neodymium oxytungstate (P2_12_12_1) by HSE06 (remark: 4f moments left out) → total magnetic moment 0.00 μB/formula unit
AgZnPS4 (I-4) by PBE → total magnetic moment 0.00 μB/formula unit
Ac10N9H (P4/m) by r2SCAN+rVV10 → total magnetic moment 0.00 μB/formula unit
CoNi (R-3m) by PBEsol → total magnetic moment 2.28 μB/formula unit
VW12Pb (P4/nmm) by r²SCAN (remark: the magnetic order is undecided) → total magnetic moment 0.69 μB/formula unit
full-Heusler MnCo2Sb by optB86b-vdW → total magnetic moment 6.01 μB/formula unit
LuBe13 (Fm-3c) by r²SCAN → total magnetic moment 0.00 μB/formula unit
V3Ru4Zn (Pmmm) by r²SCAN → total magnetic moment 0.45 μB/formula unit
Sb2OSe2 (P4/nmm) by r2SCAN+D4 → total magnetic moment 0.00 μB/formula unit
CsCl-type cesium bromide (Pm-3m) by r²SCAN → total magnetic moment 0.00 μB/formula unit
Ru3Rh (Amm2) by r²SCAN → total magnetic moment 0.00 μB/formula unit
BaB3C3 (Pm-3n) by PBE → total magnetic moment 0.00 μB/formula unit
PbTi2NbO6 (P4/mmm) by LDA → total magnetic moment 0.00 μB/formula unit
Ba3Pt2O7 (Cc) by r²SCAN (remark: the magnetic order is undecided) → total magnetic moment 1.00 μB/formula unit
half-Heusler LaPdBi by HSE06 → total magnetic moment 0.00 μB/formula unit
Sc2Cu3Zn8Al6 (R-3m) by PBEsol → total magnetic moment 0.00 μB/formula unit
Sr3Y2Si3 (Pbam) by r²SCAN → total magnetic moment 0.00 μB/formula unit
Mg2GeS3 (P21/m) by HSE06+D3 → total magnetic moment 0.00 μB/formula unit
Ti2Fe2In (P4/mbm) by PBEsol (remark: another spin order may be lower) → total magnetic moment 2.50 μB/formula unit
iron(II) pyrophosphate (C2/m) by PBEsol+U+SOC (remark: other calculations of this phase find no net moment) → total magnetic moment 8.00 μB/formula unit
KAuF2 (R-3m) by r²SCAN → total magnetic moment 0.00 μB/formula unit
TaW (Cmmm) by r²SCAN → total magnetic moment 0.00 μB/formula unit
Ca5Ni2B4N6 (C2) by PBE → total magnetic moment 0.00 μB/formula unit
CoWN2 (P6_3/mmc) by r²SCAN → total magnetic moment 0.00 μB/formula unit
RuRh3ZnAl3 (R-3m) by r²SCAN → total magnetic moment 0.00 μB/formula unit
VAuGa (P-62m) by LDA (remark: not the ground state) → total magnetic moment 1.93 μB/formula unit
BeCo2O4 (Pnma) by r2SCAN+U → total magnetic moment 0.00 μB/formula unit
Tl8ZrTi7W8O40F8 (Cm) by r2SCANh → total magnetic moment 0.00 μB/formula unit
K2ZrSi3O9 (P6_3/m) by r²SCAN → total magnetic moment 0.00 μB/formula unit
Sr2C6P (P-3m1) by r2SCAN+rVV10 → total magnetic moment 0.00 μB/formula unit
CuBe3AlO5 (P3m1) by r2SCAN+U → total magnetic moment 0.00 μB/formula unit
ZrCrSi (Pnma) by r²SCAN → total magnetic moment 0.00 μB/formula unit